SrAcMnFeO₆ (F4̄3m) / r2SCAN / density 7.33 g/cm³ / energy above competing phases -29 meV/atom / cohesive energy 5.76 eV/atom
In₂Cu (Fm3̄m), -0.8% uniaxial strain parallel to [001] / LDA / lowest optical phonon at the zone centre (negative if imaginary) 126.5 cm⁻¹
BaCaMg₄Sb₄ (P3̄m1) / HSE06 / calculated least direct gap 2.03 eV
InTe (Fm3̄m) / PBE / density of states within about 0.2 eV of the Fermi level 0.456 states/eV per atom / mean Fermi velocity 10.12 10⁵ m/s
gamma-TiAl (P4/mmm), +1% uniaxial strain along [110] / PET-OMat-S (machine-learned potential) / volume 16.3 Å³/atom
MgSnN₂ (R3̄m) / PBEsol / elastic Debye temperature 650.3 K
Bi₂NiO₆ (P4₂/mnm) / r²SCAN+U / net magnetic moment 0.00 μB/atom
InI, 2D sheet / HSE06 / electron affinity 2.49 eV
HgAu₂S₂ (P2₁) / r2SCAN / net magnetic moment 0.00 μB/atom
TiTaVC₂ (R3m) / PET-OMat-S (machine-learned potential) (remark: doubtful: the cell is unstable against strain in DFT) / elastic constant C44 76.32 GPa / Poisson's ratio (Hill average) 0.272 / longitudinal speed of sound in a polycrystal 6.324 km/s / transverse speed of sound in a polycrystal 3.539 km/s / elastic Debye temperature 515.9 K
NaAgF3 (Cc) / r2SCAN / volume 14.4 Å³/atom
SnGe₂Si₃N₈ (C2/m), +3.6% uniaxial strain parallel to [100] / PBEsol (remark: doubtful) / static dielectric constant 17.1